DFT results

Task: estimate the HSE result for the magnesium-yttrium pair (Mg_Zr–Y_Zr) in monoclinic ZrO₂ (No. 14) (remark: the host may rearrange around Mg_Zr–Y_Zr(+2); the host may rearrange around Mg_Zr–Y_Zr(+1)).
Answer: (2+/+) CTL above the VBM 0.24 eV and (2+/+) CTL below the CBM 4.97 eV

Q: What does r²SCAN give for orthorhombic Sn₃Ni₂La₃ (No. 63)?
A: The abs. cross section per particle volume (small sphere in water, 400–700 nm) is 15 μm²/μm³ and the abs. cross section per particle volume (small sphere in water, 700–1350 nm) is 5.5 μm²/μm³.

Q: What does r²SCAN give for monoclinic CaFrAsO₄ (No. 11)?
A: The main component Vzz of the EFG tensor at Fr is -20.9 ×10²¹ V/m², the asymmetry parameter of the electric field gradient at Fr is 0.89, the main component Vzz of the EFG tensor at Ca is -1.70 ×10²¹ V/m², the asymmetry parameter of the electric field gradient at Ca is 0.48, the Ca NQCC (absolute value) is 1.67 MHz and the max. NQR freq. (Ca) is 0.350 MHz.

Task: estimate the r2SCAN shifted to the HSE06 gap result for Ba2PmSbO6 (Fm-3m) (remark: 4f levels left out).
Answer: long-wavelength refractive index 1.94, high-frequency dielectric constant ε∞ 3.77, real refractive index (589 nm) 1.97, Abbe number (νd) 43, threshold energy for direct absorption of 1 per micrometer 6.28 eV and theoretical absorption onset energy minus bandgap 0.56 eV

Q: What does r2SCAN+rVV10 give for orthorhombic CrH₂C₄PO₄ (No. 64)?
A: The avg. on-site spring constant k of Cr is 682 N/m, the avg. on-site spring constant k of H is 140 N/m, the avg. on-site spring constant k of C is 703 N/m, the avg. on-site spring constant k of P is 409 N/m and the avg. on-site spring constant k of O is 580 N/m.

Task: estimate the PET-OMAD-S (machine-learned potential) result for monoclinic Al₃V₂ (No. 12) (uniaxial strain ∥ [001]: -2%).
Answer: lowest zone-center optical phonon frequency (negative if imaginary) 207.3 1/cm

Q: What does HSE06 + spin-orbit coupling give for conduction electrons in monoclinic Al₂Ag₂SeS₃ (No. 5)?
A: The thermopower S with 1e+18 carriers/cm³ at 300 K is -302 μV K⁻¹, the thermopower S with 1e+19 carriers/cm³ at 300 K is -127 μV K⁻¹ and the thermopower S with 1e+20 carriers/cm³ at 300 K is -33 μV K⁻¹.

Q: What does r2SCAN+rVV10 give for monoclinic C₁₄H₈AuFeN₇ (No. 12)?
A: The theoretical direct gap Eg^dir is 1.77 eV and the theoretical band gap with SOC is 1.70 eV.

Task: estimate the r²SCAN result for orthorhombic Cu₃Ba₂Si₅ (No. 72).
Answer: partial DOS of Ba 5d states at EF per eV and Ba atom 0.21, partial DOS of Cu 3d states at EF per eV and Cu atom 0.066 and partial DOS of Si 3p states at EF per eV and Si atom 0.21

Task: estimate the r²SCAN result for cubic Rh₇Sc₄Ge₆ (No. 229).
Answer: intraband plasma frequency Ωp 2.9 eV, Fermi velocity vF (rms) 0.32 ×10⁶ m/s, spin-summed Fermi-level DOS 0.48 per eV per atom, electron-phonon coupling strength 0.31, transport e-ph coupling strength (λtr) 0.33 and λtr-weighted median phonon energy 19 meV

Q: What does r2SCAN with HSE06 band edges give for S on Zn's site in ZnBe2S3 (Fdd2)?
A: The (−/2−) CTL above the VBM is 2.40 eV and the (−/2−) CTL below the CBM is 1.70 eV.

Task: estimate the GFN1-xTB (tight binding) result for orthorhombic Ge₃Si₃C₂ (No. 25) (-3.6% strain along [001], no Poisson relaxation).
Answer: theoretical direct gap Eg,dir 0.451 eV

Task: estimate the r2SCAN shifted to the HSE06 gap result for Pb3O4 (P42/mbc).
Answer: theoretical absorption onset energy minus bandgap 0.09 eV, threshold energy for direct absorption of 10 per micrometer 3.69 eV, direct contribution to the absorption coefficient at 589 nm 0.00 per μm and ideal solar cell efficiency for a 0.5 μm thick absorber with direct absorption only 17.5 %

Task: estimate the r²SCAN result for Sr5AgO6 (C2/m).
Answer: hull distance 78 meV/atom, crystal binding energy relative to isolated atoms 4.87 eV atom⁻¹ and crystal density 5.38 g/cm^3

Task: estimate the r²SCAN result for o-P₂O₅.
Answer: αe 1.77, polaron binding energy for electrons 174 meV, e⁻ polaron eff. mass 0.76 m₀, hole Fröhlich coupling constant 6.80 and effective LO phonon energy ħω_LO 96 meV

Task: estimate the r²SCAN result for Ca2LaInS4 (P2/m) (-1.2% biaxial strain in the (001) plane).
Answer: lattice parameter a 7.046 Å, lattice constant b 4.110 Å, lattice parameter c 7.368 Å, crystal density 3.788 g/cm^3, nearest-neighbor distance averaged over all atoms 2.868 Å and min. In–1NN distance 3.022 Å